hollandite-type KRu4O8 was studied in HSE, where its maximum absolute local magnetic moment on Ru (atomic-sphere integration) equals 0.97 μB.

KMnFeCl6 (P312) was studied in HSE, where its maximum absolute local magnetic moment on Mn (atomic-sphere integration) equals 4.48 μB and its maximum absolute local magnetic moment on Fe (atomic-sphere integration) equals 4.12 μB.

SrCo2(AsO4)2 (P-1) was studied in HSE, where its maximum absolute local magnetic moment on Co (atomic-sphere integration) equals 2.60 μB.

Sr3O2(PO4) (Cmc21) was studied in HSE, where its maximum absolute local magnetic moment on O (atomic-sphere integration) equals 0.47 μB.

Ca3ZnCoO6 (C2/c) was studied in HSE, where its maximum absolute local magnetic moment on Co (atomic-sphere integration) equals 0.99 μB.

Cu3Ti2Ta2O12 (C2/m) was studied in HSE, where its maximum absolute local magnetic moment on Cu (atomic-sphere integration) equals 0.74 μB.

Ca2MnIrO6 (P21/c) was studied in HSE, where its maximum absolute local magnetic moment on Mn (atomic-sphere integration) equals 3.32 μB, its maximum absolute local magnetic moment on Ir (atomic-sphere integration) equals 0.82 μB and its maximum absolute local magnetic moment on O (atomic-sphere integration) equals 0.17 μB.

Within HSE, Ag2BiTeO6 (R-3) is found to have a maximum absolute local magnetic moment on O (atomic-sphere integration) of 0.12 μB.

Within HSE, Na2CrF4 (P2_1/c) is found to have a maximum absolute local magnetic moment on Cr (atomic-sphere integration) of 3.11 μB.

Within HSE, Na3TiCl6 (P2_1/c) is found to have a maximum absolute local magnetic moment on Ti (atomic-sphere integration) of 0.83 μB.

NaCu3F6 (Cmmm) was studied in HSE, where its maximum absolute local magnetic moment on Cu (atomic-sphere integration) equals 0.62 μB.

Within HSE, Cs2PbV3F12 (C2/m) is found to have a maximum absolute local magnetic moment on V (atomic-sphere integration) of 2.18 μB.